DFT results

At the r2SCAN meta-GGA level, Ce2AuP2O (P-1) (at 300 K) shows a median MFP of heat-carrying phonons of 49 nm, a thermal-conductivity-weighted median phonon group velocity of 2.0 km/s and a median phonon scattering time for heat-carrying modes of 20 ps.
According to HSE06 hybrid DFT, Ca2Pd2Li (Immm) has a min. optical phonon freq. at Γ (imag. as negative) of 94.23 cm^-1.
According to r2SCAN+rVV10, C14H18BrNOS (P21) has a bulk modulus B_0 of 11 GPa.
At the r2SCAN meta-GGA level, Ba2Ag2WTe5 (P-1) shows a magnetization M of 0.00 μB/atom.
At the r2SCAN meta-GGA level, HfSn2S3Se3 (R3) shows a calculated E_g (direct) of 1.115 eV.
At the DFT (PBEsol) level, BaScP2O8 (P-3m1) shows a calculated band gap of 0.00 eV.
At the r2SCAN with HSE06's shift level, amorphous Ga0.78Zn0.22O1.39 (remark: a learned potential made the glass) shows an index of refraction at 633 nm of 1.902.
At the PET-MAD-S 1.6 (machine-learned potential) level, RaInO6I (P312) shows a min. optical phonon freq. at Γ (imag. as negative) of 80.36 cm^-1.
At the r2SCAN meta-GGA level, the (211) surface of BaCd4Ge2 (P42/mnm) shows an E_surf of 0.55 J/m².
According to r2SCAN+rVV10, Mn2SnTe4 (Pnma) has a V_zz(Sn) of -0.78 ×10²¹ V/m² and a Sn quadrupolar asymmetry parameter η_Q of 0.39.
At the r2SCAN meta-GGA level, Na2Sb(SO4)F3 (Cmce) shows a convex hull distance ΔE_hull of 0.0 meV per atom, an E_coh per atom of 4.15 eV atom⁻¹, a theoretical density of 3.59 g/cc and an E_form (SOC) of -2.179 eV atom⁻¹.
At the r2SCAN meta-GGA level, Sn2Zn3O5 (R3m) shows a min. optical phonon freq. at Γ (imag. as negative) of -33.35 cm^-1.
At the HSE06 hybrid DFT level, C on O's site next to interstitial Na in alpha-quartz SiO2 (P3221) (remark: C_O–Na_i(+2) may not be converged) shows a total magnetic moment in charge state +2 of 1 μ_B.
At the r2SCAN meta-GGA level, Pd8SnGe2 (Immm) shows an interband part of Im ε(ω) at a photon energy of 3 eV of 9.1 and an interband part of Im ε(ω) at a photon energy of 5 eV of 6.3.
At the r2SCAN+rVV10 level, Mg5Rh3 (I4/mmm) shows a magnetization M of 0.00 μB/atom.
According to r2SCAN meta-GGA, ScRuPdSn (F-43m) has a Sc 3d orbital occupancy per atom of 1.8, a Sc 3d-band center vs. E_F (occupied states) of -2.68 eV, a Ru 4d orbital occupancy per atom of 7.6, a Ru 4d-band center vs. E_F (occupied states) of -2.14 eV, a Pd 4d orbital occupancy per atom of 9.3 and a Pd 4d-band center vs. E_F (occupied states) of -3.99 eV.
At the r2SCAN meta-GGA level, amorphous Ni50W28B22 (remark: a learned potential made the glass; not converged) shows a 300 K thermopower of 0.7 μV/K.
According to DD-RSH-CAM, a K_Ba center in Ba3P2Se8 (P21/c) (site 4e at 0.42 0.52 0.33) (remark: further charges may be stable) has an acceptor ionization energy (−/0) of 0.29 eV and a (−/0) level's depth below the conduction band minimum of 2.16 eV.
Experimentally, GeO2 (P42/mnm) has a band gap of 4.6 eV (rutile). At the revPBE+D3 level, rutile germanium dioxide (P42/mnm) shows a calculated minimum direct energy gap of 1.46 eV.
According to r2SCAN meta-GGA, half-Heusler LiAlSi has a formation energy per atom of -0.25 eV atom⁻¹.
According to r2SCAN meta-GGA, Nb2VC2 (C2/m) has a magnetization M of 0.00 μB/atom.
At the SevenNet-0 (machine-learned potential) level, RbKO2 (Aem2) (1 + 1 superlattice) shows a Debye temperature Θ_D from the average sound velocity of 268.6 K.
At the r2SCAN meta-GGA level, HfZr2Ga9 (P4/mmm) shows a spectral position of the reflectivity minimum of 540 nm and a dip reflectance of 54 %.
At the r2SCAN+rVV10 level, C11H6AgNO4 (P-1) shows an effective electron mass at 2° to the [110] direction of 3.9 m_e, an effective electron mass at 17° to the [10−1] direction of 15 m_e and an effective electron mass at 12° to the [1−11] direction of 33 m_e.